r²SCAN gives Ag2SiS3 in Cmc21 a ferroelectric switching barrier (upper bound) of 150 meV/atom, a polar well depth ΔE per atom (upper bound) of 150 meV/atom, an intrinsic coercive field Ec (upper bound) of 34.7 MV/cm and an E_nonpolar − E_polar of 150 meV/atom.
r²SCAN predicts that Ca2Ga2GeO7 in P21 has a ferroelectric switching barrier (upper bound) of 86.9 meV/atom, a polar well depth ΔE per atom (upper bound) of 79.6 meV/atom, an intrinsic coercive field Ec (upper bound) of 510 MV/cm and an E_nonpolar − E_polar of 79.6 meV/atom.
r²SCAN predicts that Ho3GaS6 (holmium gallium sulfide) in #36 (remark: 4f levels left out) has a ferroelectric switching barrier (upper bound) of 282 meV/atom, a polar well depth ΔE per atom (upper bound) of 282 meV/atom, an intrinsic coercive field Ec (upper bound) of 151 MV/cm and an E_nonpolar − E_polar of 282 meV/atom.
r²SCAN predicts that CaB4S7 in Pmn21 has a ferroelectric switching barrier (upper bound) of 166 meV/atom, a polar well depth ΔE per atom (upper bound) of 106 meV/atom and an E_nonpolar − E_polar of 106 meV/atom.
r²SCAN predicts that terbium calcium oxyborate in #8 (remark: 4f levels left out) has a ferroelectric switching barrier (upper bound) of 401 meV/atom, an intrinsic coercive field Ec (upper bound) of 231 MV/cm and an E_nonpolar − E_polar of 401 meV/atom.
r²SCAN predicts that K2Zn2Si8O19 in C2 has a ferroelectric switching barrier (upper bound) of 589 meV/atom, an intrinsic coercive field Ec (upper bound) of 168 MV/cm and an E_nonpolar − E_polar of 589 meV/atom.